First-principles data

Pd$_2$SnZr [P6$_3$/mmc] was studied in r2SCAN, where its formation energy equals -0.72 eV/atom.
B$_3$H$_{12}$Pu [Fm$\bar{3}$c] was studied in r2SCAN, where its formation energy equals -0.29 eV/atom.
Within r2SCAN+U, AcMgO$_6$Pu [P312] is found to have a formation energy of -2.93 eV/atom.
Within r2SCAN+rVV10, C$_7$H$_9$Cl$_4$Hg$_2$NO [P$\bar{1}$] is found to have a formation energy of -0.35 eV/atom.
Ag3CrH6 [C2/m] was studied in GAM, where its formation energy equals 0.38 eV/atom.
Within r2SCAN, AlNi$_6$Sn [P4/mmm] is found to have a formation energy of -0.27 eV/atom.
ZrAsP [P4/nmm] was studied in r2SCAN, where its formation energy equals -1.00 eV/atom.
Within r2SCAN+rVV10, AuCsGdTe$_3$ [Cmcm] is found to have a formation energy of -1.08 eV/atom.
Within LDA, Pt$_2$SiSnTi$_2$ [P$\bar{4}$m2] (remark: doubtful: it includes the strain energy of another functional's geometry) is found to have a formation energy of -0.89 eV/atom.
O$_6$Pb$_2$SbY [C2] was studied in r2SCAN, where its formation energy equals -2.06 eV/atom.
Within r2SCAN+rVV10, C$_7$H$_{15}$NO$_3$ [P2$_1$] is found to have a formation energy of -0.36 eV/atom.
Within r2SCAN+D3(BJ), S$_3$Se$_2$Sn$_3$Te [P3m1] is found to have a formation energy of -0.42 eV/atom.